Simulation summary

Task: estimate the DFT (PBE) result for orthorhombic MgHg2 intermetallic (Pnma, #62).
Answer: net moment 0.00 μB/formula unit

Task: estimate the r2SCAN meta-GGA result for MgHfPd (P4/nmm).
Answer: total spin moment 0.00 μB per formula unit

Task: estimate the r2SCAN meta-GGA result for LiHf3H8 (Pm-3m).
Answer: net magnetic moment 0.00 μB/formula unit

Task: estimate the optB86b-vdW result for Nb3Se2 (I4/mmm).
Answer: total moment μ_tot 0.00 μB per formula unit

Task: estimate the r2SCAN meta-GGA result for orthorhombic SiS2.
Answer: magnetic moment 0.00 μB per formula unit

Task: estimate the r2SCAN meta-GGA result for HfRh6Si3P (P-6m2).
Answer: magnetic moment 0.00 μB per formula unit

Q: What does r2SCAN meta-GGA give for Zr2Co2In (P4/mbm)?
A: The net magnetic moment is 0.00 μB/formula unit.

Q: What does r²SCAN+U give for orthorhombic LiMn2FeO4 (lithium manganese iron oxide) (Ama2, #40)?
A: The total spin moment per formula unit is 0.00 μB.

Task: estimate the r2SCAN meta-GGA result for orthorhombic Fe6SiB2 (Immm, #71).
Answer: total magnetization per formula unit 13.57 μ_B

Q: What does r2SCAN meta-GGA give for cubic Ca2PdAs (calcium palladium arsenide) (Fm-3m, #225)?
A: The total magnetic moment per formula unit is 0.00 μB.

Q: What does WC give for L21 TiCo2Al?
A: The magnetic moment is 0.98 μB/formula unit.

Q: What does r2SCAN meta-GGA give for cubic ScFeSb (scandium iron antimonide) (F-43m, #216) (remark: the magnetic order is undecided)?
A: The total spin moment per formula unit is 0.00 μB.

Q: What does r2SCAN meta-GGA give for Re4OsC (Pmm2)?
A: The magnetic moment per formula unit is 0.00 μB.

Q: What does r²SCAN+rVV10 give for tetragonal NbSbSe4 (P4_122, #91)?
A: The net magnetic moment is 0.00 μB per formula unit.

Q: What does DFT-LDA give for monoclinic Mg7CuO8 (magnesium copper oxide) (P2/m, #10) (remark: another spin order may be lower)?
A: The net magnetic moment is 1.00 μB per formula unit.

Task: estimate the r²SCAN+rVV10 result for tetragonal Mg4Te3S (I-42m, #121).
Answer: magnetic moment 0.00 μB per formula unit

Task: estimate the r²SCAN+rVV10 result for tetragonal RbV2HSe2 (P4/mmm, #123).
Answer: magnetic moment per formula unit 0.00 μB

Q: What does HSE06+D3 give for CuPt3O6 (Cmmm)?
A: The magnetic moment per formula unit is 1.0 μB.

Task: estimate the rVV10+SOC result for tetragonal MnCoTe2 (manganese cobalt telluride) (P-4m2, #115) (remark: doubtful; other calculations of this phase find no net moment).
Answer: total spin moment per formula unit 2.21 μB

Task: estimate the r2SCAN meta-GGA result for monoclinic LaCrOSe2 (C2/m, #12) (remark: the magnetic order is undecided).
Answer: total magnetization per formula unit 0.00 μ_B

Task: estimate the PBE+U result for monoclinic CrCl3 (chromium chloride) (C2/m, #12).
Answer: magnetic moment per formula unit 3.0 μB

Task: estimate the HSEsol result for monoclinic Rb4NaNb5O15 (rubidium sodium niobium oxide) (Pm, #6).
Answer: total magnetic moment 0.00 μB per formula unit

Q: What does r²SCAN+rVV10 give for CaBi2Se4 (R-3m)?
A: The net magnetic moment is 0.00 μB per formula unit.

Q: What does r2SCAN meta-GGA give for monoclinic K4ReO4 (potassium rhenium oxide) (C2/m, #12)?
A: The magnetic moment is 0.00 μB per formula unit.

Q: What does r²SCAN+U give for tetragonal NiSb2O6 (P4_2/mnm, #136)?
A: The total spin moment is 0.00 μB/formula unit.

Q: What does r²SCAN+rVV10 give for orthorhombic CsCu2GaSe3 (cesium copper gallium selenide) (Ama2, #40)?
A: The magnetic moment is 0.00 μB per formula unit.

Task: estimate the HSE06 hybrid DFT result for CsBaBiUO7 (Imma).
Answer: total magnetic moment 0.00 μB/formula unit

Task: estimate the r²SCAN+rVV10 result for tetragonal Ca3BN3 (P4/mmm, #123).
Answer: total moment μ_tot 0.00 μB per formula unit

Q: What does revTPSS give for tetragonal BaPdPtGe2 (barium palladium platinum germanide) (I-4m2, #119)?
A: The net magnetic moment is 0.00 μB per formula unit.

Q: What does LDA+SOC give for Fe2NiGa (I4/mmm)?
A: The magnetic moment per formula unit is 4.27 μB.

Q: What does r2SCAN meta-GGA give for monoclinic Zr2FeAs (zirconium iron arsenide) (P2_1/m, #11)?
A: The magnetic moment is 0.00 μB/formula unit.

Task: estimate the r2SCAN meta-GGA result for monoclinic Ce2CoNi2 intermetallic (C2/m, #12).
Answer: magnetic moment 0.11 μB/formula unit